Calculated properties

formula & symmetry & functional & result \\
\hline
BaSrAg2Zn2 & P-3m1 & PBEsol & cell volume V 157.1 Å³; number of formula units Z 1 \\
TlLi₃Se₃ & #221 & PBE & cell volume V 174.4 Å³; number of atoms in the cell 7 \\
SnSi₄C₃Ge₂ & #119 & PBEsol & cell volume V 303.3 Å³; number of atoms in the cell 20; volume per atom 15.16 Å³ \\
MgWSe4 & C2/c & SCAN+rVV10 & cell volume V (24 atoms) 600.1 Å³ \\
TiHfB2 & Amm2 & PBEsol & cell volume V 92.55 Å³; number of atoms in the cell 8; volume per atom 11.57 Å³ \\
alpha-GeSe & #62 & LDA & cell volume V (Z = 4) 170.9 Å³; volume per atom 21.36 Å³ \\
Fe₂GeN₃ & #9 & r2SCAN & cell volume V (Z = 4) 269.5 Å³ \\
LaCuS2 & P21/c & r2SCAN & cell volume V 332.0 Å³; number of atoms in the cell 16 \\